orthorhombic Cu₃AsS₄
functional: hybrid DFT (HSE06)
net magnetic moment: 0.00 μB/formula unit

Lu₂MnCo₂ (Immm)
functional: HISS
remark: other calculations of this phase find no net moment
net magnetic moment: 7.13 μB/formula unit

HfV₂SnS₈ (Pm)
functional: r²SCAN+D3(BJ)
remark: another spin order may be lower
net magnetic moment: 2.00 μB/formula unit

ZnF₂ (P-3m1)
functional: r²SCAN+U+rVV10
net magnetic moment: 0.00 μB/formula unit

DyCuF₆ (I4/m)
functional: DFT (r2SCAN)
remark: 4f moments left out
net magnetic moment: 0.00 μB/formula unit

Ba2V3F10 (C2/m)
functional: r²SCAN+U
net magnetic moment: 0.00 μB/formula unit

La2PtIn (Fm-3m)
functional: DFT-PBE
net magnetic moment: 0.00 μB/formula unit

CrSbO₄ (Cmmm)
functional: r²SCAN+U+rVV10
net magnetic moment: 0.00 μB/formula unit